crystal  symmetry  functional  remark  energy of CO2's fragments side by side in RPBE [eV]
(113)-oriented Ce2CoCuGe4 surface  No. 38  RPBE  on the Co side of (113), C next to Ce and Co, O to Ce, Co and Ge  -0.40